With GGA-PBEsol, we obtain for InBi₂FeO₆ (R3, #146) a cell volume V (hexagonal axes) of 400.8 Å³ and a number of formula units Z of 3.
Calculations on Ag2B2SeTe3 (C2) with LDA yield a volume of the unit cell of 344.3 Å³ and a number of atoms in the cell of 16.
With MACE-MPA-0 (machine-learned potential), we obtain for VGe₂ (vanadium digermanide) (P6₂22, #180) a conventional cell volume (9 atoms) of 131.8 Å³.
Calculations on Zr₃Si (Pm3̄n, #223) with r2SCAN+SOC yield a unit cell volume (Z = 2) of 160.7 Å³.
With r²SCAN, we obtain for K2NaPuF6 (P21/c) a volume of the unit cell (Z = 2) of 344.8 Å³.
With HSE06+D3, we obtain for TlAlSe₂ (I4/mcm, #140) a conventional cell volume (Z = 4) of 394.6 Å³.
With Hartree-Fock, we obtain for ZrTiPt2Si2 (P-4m2) a cell volume V of 110.4 Å³ and a number of atoms in the cell of 6.
Calculations on La3GeS2 (P-3m1) with PET-OMat-S (machine-learned potential) yield a conventional cell volume of 164.2 Å³ and a number of atoms in the cell of 6.
Calculations on InTe (Cmc21) with r²SCAN yield a volume of the conventional unit cell of 606.4 Å³ and a number of atoms in the cell of 16.
With HSE, we obtain for LiNbOsSi (F-43m) a cell volume of 218.1 Å³ and a number of atoms in the cell of 16.
Calculations on purple plague (AuAl2) (Fm-3m) with MS2 yield a cell volume (12 atoms) of 217.6 Å³.
With r²SCAN, we obtain for AuInGe (F4̄3m, #216) a unit cell volume of 266.6 Å³ and a number of formula units Z of 4.
Calculations on SrAl₂ (Imma, #74) with r²SCAN yield a volume of the unit cell of 301.4 Å³, a number of atoms in the cell of 12 and a volume per atom of 25.12 Å³.
Calculations on Cs5Fe4S9 (C2/m) with r²SCAN yield a unit cell volume (36 atoms) of 1123 Å³.
With GGA-PBEsol, we obtain for Al2AsSb (P-4m2) (remark: doubtful) a unit cell volume (4 atoms) of 104.0 Å³.
With LDA, we obtain for Mg3ZnO4 (R-3m) a unit cell volume (hexagonal axes) of 223.2 Å³ and a number of atoms in the cell of 24.
Calculations on Ir₂RhPt₁₂ (I4/m, #87) with vdW-DF2 yield a unit cell volume (Z = 2) of 510.2 Å³.
Calculations on Na₄Tl₂Fe₃O₆ (C2/c, #15) with PBE+U yield a unit cell volume (Z = 4) of 957.0 Å³.
With r²SCAN, we obtain for Zn2TiO4 (Imma) a unit cell volume of 302.0 Å³ and a number of formula units Z of 4.
With GGA-PBEsol, we obtain for ordered LaCuGe₀.₅Sn₀.₅ (P6̄m2, #187) a conventional cell volume of 136.2 Å³ and a number of atoms in the cell of 6.
With rev-vdW-DF2, we obtain for PbS (lead sulphide) (Cmcm, #63) a unit cell volume (8 atoms) of 207.8 Å³ and a volume per atom of 25.98 Å³.
Calculations on SrRu2O6 (P-31m) with HSE yield a volume of the unit cell (Z = 1) of 123.2 Å³.
Calculations on ScZr3C3Br2 (P2/m) with GGA-PBEsol yield a unit-cell volume (Z = 2) of 300.4 Å³.
With r2SCAN+U, we obtain for LiMn(SO₄)F (P1̄, #2) a unit-cell volume (16 atoms) of 190.4 Å³ and a volume per atom of 11.90 Å³.
With revTPSS, we obtain for NiRu (Pm-3m) a unit cell volume (2 atoms) of 23.99 Å³.
With r2SCAN+D3, we obtain for Heusler-type trimanganese silicide a volume of the conventional unit cell of 177.4 Å³, a number of formula units Z of 4 and a volume per atom of 11.09 Å³.
Calculations on GeSi2O2 (P1) with r²SCAN yield a unit-cell volume (75 atoms) of 1242 Å³.
With r²SCAN, we obtain for YCo3B2 (P6/mmm) a cell volume V (6 atoms) of 64.50 Å³.
With HSE, we obtain for Sc₄AuCu₃ (P4/mmm, #123) a cell volume of 143.8 Å³ and a number of atoms in the cell of 8.
Calculations on wurtzite ZnTe (P63mc) with r²SCAN yield a unit-cell volume of 114.3 Å³ and a number of formula units Z of 2.
Calculations on CdI2-type palladium ditelluride with PET-MAD-S 1.6 (machine-learned potential) yield a cell volume V of 75.93 Å³ and a number of atoms in the cell of 3.
With WC, we obtain for CaGa₂As₂ (R3̄m, #166) a conventional cell volume (hexagonal axes, 15 atoms) of 344.4 Å³.